Simulation summary

Task: estimate the PBEsol+DMFT at 600 K with a fixed double counting result for Sc6MgNi2 (space group Immm).
Answer: magnetic-ion contribution to the states at the poorer edge of the DMFT gap (0 if there is no gap or a wide band sets it) 0.00 % and electronic heat capacity coefficient by DMFT 28.71 mJ/(mol K²)